Computed values

| Formula | Space group | Method | Remark | Result |
|---|---|---|---|---|
| Fe3CrSn2(PO4)6 | R3 | r²SCAN+U | - | E$_{hull}$ 88 meV/atom; density ρ 3.74 g/cm³; DFT+SOC formation energy -2.188 eV atom⁻¹ |
| tetragonal Ca$_{3}$Ga$_{2}$O$_{6}$ | I4/mmm, tetragonal | r²SCAN | - | E$_{hull}$ 68 meV/atom; cohesion energy 5.31 eV atom⁻¹; density ρ 4.39 g/cm³ |
| rhombohedral Rb$_{4}$Tb$_{3}$NpS$_{8}$ | R$\bar{3}$m, rhombohedral | r²SCAN+rVV10 | 4f levels left out | E$_{hull}$ 1 meV/atom; density ρ 4.95 g/cm³; total magnetization excluding 4f moments 4 μB per formula unit; DFT+SOC formation energy -2.091 eV atom⁻¹ |
| triclinic Mn$_{3}$Fe$_{4}$V$_{6}$O$_{24}$ | P$\bar{1}$, triclinic | r²SCAN+U | - | E$_{hull}$ 0.0 meV/atom; density ρ 3.80 g/cm³ |
| triclinic CsTaH$_{2}$Cl$_{8}$ | P$\bar{1}$, triclinic | r²SCAN+rVV10 | - | E$_{hull}$ 10 meV/atom; cohesion energy 3.51 eV atom⁻¹; density ρ 3.31 g/cm³; DFT+SOC formation energy -1.483 eV atom⁻¹ |
| triclinic CH$_{6}$N$_{6}$O$_{5}$ | P$\bar{1}$, triclinic | r²SCAN+rVV10 | - | E$_{hull}$ 491 meV/atom; cohesion energy 3.89 eV atom⁻¹; density ρ 1.99 g/cm³ |
| cubic K$_{4}$(O$_{2}$)$_{6}$Br | Im$\bar{3}$, cubic | r²SCAN | - | E$_{hull}$ 39 meV/atom; cohesion energy 2.99 eV atom⁻¹; density ρ 2.40 g/cm³ |
| monoclinic Tl$_{3}$Ac$_{2}$NpSe$_{6}$ | C2/m, monoclinic | r²SCAN+rVV10 | - | E$_{hull}$ 25 meV/atom; cohesion energy 4.53 eV atom⁻¹; density ρ 7.55 g/cm³; DFT+SOC formation energy -1.488 eV atom⁻¹ |